First-principles data

At the TM level, Pt$_3$CaB (space group No. 99) shows a unit cell volume (5 atoms) of 77.32 Å³. According to PBEsol, VLiCs$_2$S$_4$ (space group No. 70) has a unit cell volume (64 atoms) of 1910 Å³. According to MACE-MPA-0 (machine-learned potential), Pd$_2$CeCaAs$_2$ (space group No. 58) has a unit cell volume of 254.0 Å³, a number of formula units Z of 2 and a volume per atom of 21.16 Å³. At the r2SCAN level, GdTiSi (space group P4/nmm) shows a unit cell volume (Z = 2) of 126.0 Å³. According to PET-MAD-S 1.6 (machine-learned potential), PbMgSe2 (space group P3m1) has a unit cell volume (4 atoms) of 128.7 Å³ and a volume per atom of 32.18 Å³. According to PBEsol, Sn$_2$SeTe (space group No. 166) has a conventional cell volume (hexagonal axes, 12 atoms) of 351.1 Å³. At the RPBE level, Cu$_2$Cs$_3$I$_5$ (space group No. 62) (remark: it relaxed far from the starting structure) shows a unit cell volume of 2118 Å³ and a number of formula units Z of 4. At the PET-OMAD-S (machine-learned potential) level, SnSi$_3$O$_8$ (space group No. 12) shows a cell volume V of 212.1 Å³, a number of atoms in the cell of 24 and a volume per atom of 8.837 Å³. According to PET-OMat-S (machine-learned potential), UCu2P2 (space group P-3m1) has a cell volume (5 atoms) of 83.96 Å³. According to r2SCAN+rVV10, Mn$_2$CuNaO$_6$ (space group No. 193) has a volume of the unit cell of 235.2 Å³ and a number of atoms in the cell of 20. According to MS0, Ag$_2$PbSe$_2$ (space group No. 139) has a cell volume V (10 atoms) of 228.2 Å³. At the HISS+SOC level, CaF2 (space group Fm-3m) shows a unit-cell volume (12 atoms) of 161.8 Å³. According to optB86b-vdW, Ta$_2$W$_3$ (space group No. 166) has a volume of the conventional unit cell (hexagonal axes, Z = 3) of 248.4 Å³. According to r2SCAN, Mn$_4$PtFe$_4$ (space group No. 139) has a conventional cell volume (Z = 2) of 251.4 Å³. At the PET-MAD-S 1.6 (machine-learned potential) level, La$_4$Li$_4$SiGe$_5$ (space group No. 8) shows a volume of the unit cell (28 atoms) of 606.7 Å³ and a volume per atom of 21.67 Å³. According to r2SCAN, Co$_2$Zr$_3$ (space group No. 71) has a unit cell volume of 175.2 Å³ and a number of atoms in the cell of 10.